First-principles data

coesite (SiO2) (C2/c)
functional: PET-MAD-S 1.6+D3(BJ) (machine-learned potential)
unit cell volume (48 atoms): 543.5 Å³

Ni₂Sc₂AsP (Pmn2₁, No. 31)
functional: DFT (r2SCAN)
conventional cell volume: 174.0 Å³
number of formula units Z: 2